We ran LAK on BiNbO₄ (space group I4₁/amd) and found that its unit-cell volume is 388.5 Å³ and its number of formula units Z is 4.
When Rh₃GeBi₂ (space group Cmc2₁) is calculated with r2SCAN+D3(BJ), the unit-cell volume is 448.4 Å³ and the number of atoms in the cell is 24.
When AuCu3-type LaTl₃ is calculated with r²SCAN, the unit-cell volume is 115.0 Å³, the number of atoms in the cell is 4 and the volume per atom is 28.75 Å³.
We ran r²SCAN on ZrTi2Pd5 (space group Imm2) and found that its unit-cell volume (32 atoms) is 515.6 Å³.
When LiFeCrO₄ (space group Pnma) is calculated with r2SCAN+U, the unit-cell volume (28 atoms) is 293.7 Å³.
When TeMoO₆ (space group P4mm) is calculated with MACE-MPA-0 (machine-learned potential), the unit-cell volume is 113.8 Å³ and the number of atoms in the cell is 8.
When ordered MgSn₀.₅Si₀.₅N₂ (space group I4̄2m) is calculated with r²SCAN, the unit-cell volume (16 atoms) is 192.8 Å³.
We ran GGA-PBEsol on Ga₆PNSb₄ (space group C222) and found that its unit-cell volume (Z = 2) is 564.1 Å³.